{"formula": "Ca4Cu4Si3", "sg": "Cmcm", "xc": "r²SCAN", "remark": "metallic, and in good metals electrons carry most of the heat", "B/G": 1.96, "longitudinal sound velocity [km/s]": 5.41, "transverse sound velocity [km/s]": 2.98, "mean sound velocity v_m [km/s]": 3.32, "Θ_D [K]": 367, "κ_min [W/(m K)]": 0.87}
{"formula": "C24H28Nd2O26", "sg": "P-1", "case": "(110) surface, ending in O (out of 4 O) over 3 H (out of CH4O), CHO (out of CH4O), 3 O (out of 4 O) and H, from the bulk band edges", "xc": "HSE06", "remark": "4f levels left out", "CBM depth below vacuum [eV]": 2.81}
{"formula": "Hg1 Mg2 Se1 Te3 Zn1", "sg": "#6", "xc": "GGA-PBEsol", "formation energy [eV per atom]": -0.59}
{"formula": "Hf1 Pt5 Sc4", "sg": "#123", "xc": "r²SCAN", "Im ε_inter at ħω = 0.5 eV": 23, "Im ε_inter at ħω = 0.75 eV": 9.2, "Im ε_inter at ħω = 1 eV": 8.9, "Im ε_inter at ħω = 1.25 eV": 7.8, "Im ε_inter at ħω = 1.5 eV": 7.9, "Im ε_inter at ħω = 2 eV": 6.3}
{"formula": "CsSrUCl6", "sg": "P-31c", "xc": "r²SCAN+U", "depth of the opposite-spin VBM below the overall VBM [eV]": 3.40, "absolute difference between majority- and minority-spin CBM energies [eV]": 0.31}
{"formula": "O2 Pb1 Pd1", "sg": "#74", "case": "CB electrons", "xc": "r²SCAN with spin–orbit coupling", "remark": "The undoped crystal's own electrons and holes change the coefficient by 10 μV/K or more up to 10²⁰ per cm³ at 300 K, up to 10²⁰ at 600 K and up to 10²⁰ at 900 K, and the second set's often at heavier doping and lower temperature too. Those values, of which some even have their sign reversed, hang on the overlap, and on giving electrons and holes the same relaxation time. r2SCAN can close a real gap. HSE06 gives these bands a gap of 0.94 eV", "Seebeck coefficient at room temperature and a carrier concentration of 1e+18 cm⁻³ [uV/K]": 29, "Seebeck coefficient at room temperature and a carrier concentration of 1e+19 cm⁻³ [uV/K]": -19, "Seebeck coefficient at room temperature and a carrier concentration of 1e+20 cm⁻³ [uV/K]": -126, "Seebeck coefficient at room temperature and a carrier concentration of 1e+21 cm⁻³ [uV/K]": -60}
{"formula": "Al2 Cu1 Ti2", "sg": "#107", "xc": "EAM (force field)", "remark": "doubtful: it relaxed to a cell whose proportions differ from the given one's by over 8%", "volume [Å^3/atom]": 16.3}
{"formula": "IrGaSi", "sg": "P2/m", "case": "1 + 1 superlattice", "xc": "TM", "remark": "doubtful: it includes the strain energy of another functional's geometry", "formation energy [eV per atom]": -0.47}
{"formula": "Cs1 N1 O2", "sg": "#152", "case": "K(Cs) center", "xc": "DD-RSH-CAM", "donor level (0/+1) above E_v [eV]": 2.08, "donor level (0/+1) below E_c [eV]": 5.62}
{"formula": "P1 Pd3 Sr1", "sg": "#129", "xc": "r²SCAN", "bare plasma frequency ω_pl [eV]": 3.29, "root-mean-square Fermi velocity [×10⁵ m/s]": 4.11, "ρλ [×10⁻¹⁶ Ω m²]": 20.3, "min. plasma freq. [eV]": 3.24, "largest principal plasma frequency [eV]": 3.39, "ρ_0λ along the best axis [×10⁻¹⁶ Ω m²]": 16.7}
{"formula": "Pt2 Te3", "sg": "#166", "xc": "r²SCAN+rVV10", "density [g/cc]": 10.70, "formation energy ΔE_cp relative to the most competing phases [meV atom⁻¹]": -2, "crystal binding energy relative to isolated atoms [eV per atom]": 4.37, "electronic DOS g(E_F) [per eV per atom]": 0.26}
{"formula": "P6/mmm ScB2(11-20) on Cm AlGa3N4(010) [wurtzite (11-20)]", "xc": "r²SCAN+rVV10", "minimum interfacial distance [angstrom]": 1.64, "interfacial dipole shift [eV]": 0.07}
{"formula": "CdI2-type ZrTe2", "xc": "r²SCAN with spin–orbit coupling", "remark": "The undoped crystal's own electrons and holes change the coefficient by 10 μV/K or more up to 10²⁰ per cm³ at 300 K, up to 10²¹ at 600 K and up to 10²¹ at 900 K, and the second set's often at heavier doping and lower temperature too. Those values, of which some even have their sign reversed, hang on the overlap, and on giving electrons and holes the same relaxation time. r2SCAN can close a real gap. HSE06 gives these bands no gap", "intrinsic thermopower at room temperature [uV/K]": -16, "intrinsic thermopower at 600 K [uV/K]": -29, "intrinsic thermopower at 900 K [uV/K]": -35}
{"formula": "Pt9 V2 Zn1", "sg": "#123", "xc": "r²SCAN", "bare plasma frequency ω_pl [eV]": 3.79, "root-mean-square Fermi velocity [×10⁵ m/s]": 3.34, "ρλ [×10⁻¹⁶ Ω m²]": 12.7, "min. plasma freq. [eV]": 2.60, "largest principal plasma frequency [eV]": 4.27, "ρ_0λ along the best axis [×10⁻¹⁶ Ω m²]": 10.3}
{"formula": "Al2PBi", "sg": "I-42d", "case": "+1.5% uniaxial strain along [001]", "xc": "r²SCAN", "calculated E_gap [eV]": 1.28}
{"formula": "Cs2 F6 In1 Li1", "sg": "#225", "xc": "r²SCAN shifted to the HSE06 gap", "zero-frequency electronic refractive index": 1.54, "optical permittivity ε_opt": 2.36, "refractive index at 589 nm": 1.54, "V_d": 84, "direct absorption edge (α = 1 μm⁻¹) [eV]": 7.73, "calculated absorption edge offset above E_g [eV]": 0.03}